KCuH₂Se₂O₆Cl (P2/c, monoclinic) by DFT-r2SCAN -> unit cell volume 378.8 Å³, number of formula units Z 2
Hg₆CdSe₇ (R3m, rhombohedral) by DFT-r2SCAN -> volume of the unit cell (hexagonal axes, 42 atoms) 1237 Å³
Al₅In₂AsSb₆ (Cm, monoclinic) by DFT-r2SCAN -> unit cell volume 836.8 Å³, number of atoms in the cell 28
Ga₄CdP₄Te (R3m, rhombohedral) by SOGGA -> cell volume (hexagonal axes, Z = 3) 662.0 Å³
BeHg₂Te₃ (Cc, monoclinic) by r²SCAN+rVV10 -> cell volume V (24 atoms) 718.6 Å³
In₂AgNi₂ (P3m1, trigonal) by DFT-r2SCAN -> unit cell volume 84.66 Å³, number of atoms in the cell 5, volume per atom 16.93 Å³
SiB₂O₅ (C2, monoclinic) by DFT-PBE -> volume of the unit cell (32 atoms) 762.6 Å³
PbCl₂ (P4₂/mnm, tetragonal) by DFT-r2SCAN -> cell volume (6 atoms) 201.9 Å³, volume per atom 33.65 Å³